First-principles data

1. Zr6PdSb (Pm-3, #200): r2SCAN density 7.575 g cm⁻³, mean nearest-neighbour distance 2.789 Å, unit-cell parameter a 5.540 Å, average Zr-site bond length (14 nearest neighbors) 3.219 Å
2. Hf2GaGe (Pmma, #51): r2SCAN density 11.36 g cm⁻³, signed distance to the hull of all other phases (positive above) 39 meV/atom, cohesive energy of the solid 5.52 eV atom⁻¹, DOS at EF 0.41 per eV per atom
3. BaTeO4 (P21/c, #14), NM calculation: r2SCAN density 5.38 g cm⁻³, cohesive energy of the solid 4.56 eV atom⁻¹
4. InGaBi2 (I-42d, #122): r2SCAN+rVV10 density 7.23 g cm⁻³, signed distance to the hull of all other phases (positive above) 6 meV/atom, cohesive energy of the solid 2.69 eV atom⁻¹, DOS at EF 0.04 per eV per atom
5. amorphous Hf73Sr18La9 oxide: r2SCAN+rVV10 (remark: a learned potential made the glass) density 8.141 g cm⁻³, tensile modulus 113.235 GPa, average number of nearest neighbors per cation 6.419, mean bond length 2.236 Å, energy of formation from the elements -3.683 eV atom⁻¹
6. HfRh3B (Pm-3m, #221): r2SCAN density 12.03 g cm⁻³, signed distance to the hull of all other phases (positive above) 43 meV/atom, cohesive energy of the solid 6.59 eV atom⁻¹, DOS at EF 0.02 per eV per atom
7. Be3Sb2P4 (P-1, #2): r2SCAN+rVV10 density 3.74 g cm⁻³, signed distance to the hull of all other phases (positive above) 55 meV/atom, cohesive energy of the solid 3.73 eV atom⁻¹
8. Ba2Rh2Zn (Immm, #71): r2SCAN density 7.348 g cm⁻³, mean nearest-neighbour distance 2.829 Å, unit-cell parameter a 4.242 Å, cell length b 6.064 Å, c 9.591 Å, minimum nearest-neighbour distance for Rh 2.557 Å
9. amorphous 47.7SiO2-38.6SrO-13.6Al2O3 (mol%): a learned potential density 3.239 g cm⁻³, number density 68.138 atoms/nm³, coordination number averaged over all cations 5.024
10. CaCl2-type PtO2, NM calculation: r2SCAN density 11.73 g cm⁻³, cohesive energy of the solid 4.41 eV atom⁻¹; vs expt.: PtO2 (P-3m1): density = 10.2 g/cm³
11. Zn3In2F8 (C2/m, #12): r2SCAN density 4.24 g cm⁻³, signed distance to the hull of all other phases (positive above) 42 meV/atom, cohesive energy of the solid 3.58 eV atom⁻¹
12. Zr2CP (R-3m, #166): PBEsol density 6.130 g cm⁻³, mean nearest-neighbour distance 2.424 Å, unit-cell parameter a 3.447 Å, c 17.80 Å, average P-site bond length (6 nearest neighbors) 2.618 Å